compound; space group; method; result
orthorhombic InScYN3; No. 38; r2SCAN meta-GGA; unit-cell volume (24 atoms) 362.1 Å³
monoclinic GaRuCaSr; No. 6; PET-OMAD-S (machine-learned potential); "volume of the unit cell 241.2 Å³; number of formula units Z 2"
orthorhombic RhW; No. 38; r2SCAN meta-GGA; "unit cell volume 178.5 Å³; number of atoms in the cell 12"
monoclinic TiHf2S6; No. 12; DFT-LDA; "unit cell volume (18 atoms) 353.0 Å³; volume per atom 19.61 Å³"
orthorhombic Pd3Ti2; No. 63; DFT (PBEsol); cell volume (20 atoms) 301.4 Å³
tetragonal lithium metaborate; No. 92; r2SCAN meta-GGA; "conventional cell volume 115.8 Å³; number of formula units Z 4"
monoclinic P4Se3S3; No. 4; HSE06+D3; "volume of the unit cell 510.2 Å³; number of atoms in the cell 20; volume per atom 25.51 Å³"
triclinic HgGeMoBr6; No. 2; r2SCAN+rVV10; "unit cell volume 1071 Å³; number of atoms in the cell 36; volume per atom 29.76 Å³"
NiNb2N4; Immm; r2SCAN meta-GGA; unit cell volume (14 atoms) 201.3 Å³
orthorhombic Ge3Si5; No. 38; GFN1-xTB (tight binding); "unit cell volume (16 atoms) 365.3 Å³; volume per atom 22.83 Å³"
tetragonal Ba2O3; No. 109; MACE-MPA-0 (machine-learned potential); "unit cell volume 391.0 Å³; number of atoms in the cell 20"
rhombohedral Ti2HgC; No. 166; PET-OMat-S (machine-learned potential); "volume of the conventional unit cell (hexagonal axes) 180.2 Å³; number of formula units Z 3; volume per atom 15.01 Å³"
cubic GaTa6Si; No. 200; DFT (PBEsol); unit cell volume (8 atoms) 132.8 Å³
triclinic Fe2As2TeSe; No. 2; PET-OMat-S (machine-learned potential); "unit cell volume 205.4 Å³; number of formula units Z 2"
Pb3S2Te; I4/mmm; PET-OMat-S (machine-learned potential); "unit cell volume 361.1 Å³; number of atoms in the cell 12"
rhombohedral Al3In2P4As; No. 160; GFN1-xTB (tight binding); "volume of the unit cell (hexagonal axes) 700.7 Å³; number of formula units Z 3; volume per atom 23.36 Å³"